{"compound": "gadolinium copper germanide GdCu2Ge2", "space_group": "I4/mmm", "method": "DFT-PBEsol", "D(E) averaged from about 0.2 eV below to about 0.2 eV above EF [states/eV per atom]": 0.272, "degree of spin polarisation around EF [%]": -11.23, "largest single-site spin moment (m_max) [Bohr magnetons]": 6.783}
{"compound": "intermetallic Mo3Ni", "space_group": "Pm-3n", "method": "HISS", "D(E) averaged from about 0.2 eV below to about 0.2 eV above EF [states/eV per atom]": 0.710, "isotropic shear modulus μ (Hill approximation) [GPa]": 117.6, "E_VRH [GPa]": 310.9, "c11 [GPa]": 552.0, "c12 [GPa]": 161.0, "c44 [GPa]": 82.57}
{"compound": "intermetallic FePt5", "space_group": "Cmmm", "method": "r²SCAN+rVV10", "D(E) averaged from about 0.2 eV below to about 0.2 eV above EF [states/eV per atom]": 0.728, "degree of spin polarisation around EF [%]": -14.01, "largest single-site spin moment (m_max) [Bohr magnetons]": 3.559}
{"compound": "TiMnIr", "space_group": "Imma", "system": "on the lattice of ZrMnIr", "method": "DFT-r2SCAN", "D(E) averaged from about 0.2 eV below to about 0.2 eV above EF [states/eV per atom]": 1.108, "degree of spin polarisation around EF [%]": 9.63, "largest single-site spin moment (m_max) [Bohr magnetons]": 3.294}
{"compound": "intermetallic ScZn2GaAl", "space_group": "Imm2", "system": "constrained to the LaZn2GaAl lattice", "method": "DFT-r2SCAN", "D(E) averaged from about 0.2 eV below to about 0.2 eV above EF [states/eV per atom]": 0.299}
{"compound": "intermetallic W2CoNiAl4", "space_group": "P4/mmm", "method": "DFT-PBEsol", "D(E) averaged from about 0.2 eV below to about 0.2 eV above EF [states/eV per atom]": 0.385}
{"compound": "intermetallic Pd2Pb", "space_group": "P6_3/mmc", "system": "ε_biax = +2% in the (0001) plane", "method": "WC", "remark": "doubtful: the average over energy may be far from the value at the Fermi level itself, and can even change the other way", "D(E) averaged from about 0.2 eV below to about 0.2 eV above EF [states/eV per atom]": 0.538}
{"compound": "In4NAs2Sb", "space_group": "R3m", "method": "TASK", "D(E) averaged from about 0.2 eV below to about 0.2 eV above EF [states/eV per atom]": 0.098}
{"compound": "Co2Ni2AgAl5", "space_group": "P2/m", "system": "at 6 GPa", "method": "DFT-PBEsol", "D(E) averaged from about 0.2 eV below to about 0.2 eV above EF [states/eV per atom]": 0.497}
{"compound": "HfPdCuSn", "space_group": "F-43m", "method": "BLYP", "D(E) averaged from about 0.2 eV below to about 0.2 eV above EF [states/eV per atom]": 0.408, "avg. Fermi velocity vF [10⁵ m/s]": 6.155, "isotropic shear modulus μ (Hill approximation) [GPa]": 15.60, "E_VRH [GPa]": 44.71, "c11 [GPa]": 114.6, "c12 [GPa]": 109.0}
{"compound": "platinum gallium germanide Pt6GaGe", "space_group": "I-42m", "method": "DFT-r2SCAN", "D(E) averaged from about 0.2 eV below to about 0.2 eV above EF [states/eV per atom]": 0.525}
{"compound": "scandium platinum boride Sc2Pt6B", "space_group": "Fm-3m", "method": "r²SCAN+SOC", "D(E) averaged from about 0.2 eV below to about 0.2 eV above EF [states/eV per atom]": 0.632}